DFT results

[r2SCAN] ordered LaGe1.5Si0.5 in Imm2: elastic constant (C44) = 11.2 GPa, elastic constant (C55) = 17.2 GPa, elastic constant (C66) = 42.3 GPa
[r2SCAN] Ge3InPd4Y2 in P-4m2: bulk modulus = 119 GPa
[r²SCAN+rVV10 shifted to the HSE06 gap] C6H16I4N2Pb in P21/c: refractive index at long wavelengths = 1.97, electronic permittivity = 3.89, refractive index at 589 nm = 2.09, birefringence at long wavelengths = 0.071, birefringence at 589 nm = 0.122, Abbe number = 9.0
[PBEsol] (110) AlAu2Ti surface in Fm-3m, 9.0 Å slab: density of states within about 0.2 eV of the Fermi level = 0.794 states/eV per atom
[r2SCAN] amorphous Ti45Zr27Cu22Ni6 (remark: a learned potential made the glass): density = 6.147 g/cm³, mean coordination = 12.25, mean bond length = 2.897 Å, formation energy = 0.008 eV/atom
[r2SCAN] thiospinel Cr2MnS4: elastic constant (C11) = 125 GPa, elastic constant (C12) = 69.9 GPa, elastic constant (C44) = 45.2 GPa
[r2SCAN] Ta5NbC6 in C2/m, dilute Cr solute: heat of solution of Cr = 0.10 eV, heat of solution of Cr at saturation = 0.11 eV, change of volume by one atom of Cr = -2.9 Å³
[r2SCAN] SrMg3TiN4 in Cm: electron Frohlich coupling = 2.31, electron polaron binding = 132 meV, electron polaron mass = 2.2 m_e, mean longitudinal polar phonon = 55 meV
[r2SCAN] Mg2RuO4 in P4122, (110) surface, ending in half a plane of Mg over Mg2Ru2O6, from the bulk band edges: surface ionization energy = 4.39 eV
[AM05] C2SiZr in P3m1, +2.4% biaxial strain parallel to (0001): volume = 13.4 Å³ per atom
[r2SCAN] D022 NbPd3 in I4/mmm, (101) surface, ending in half a plane of Pd over Pd and Nb: work function = 4.56 eV
[r²SCAN with HSE06 band edges] Sr2NF in Fd-3m, N vacancy, in the growth that favours it most: formation energy with Fermi level in mid gap = 0.42 eV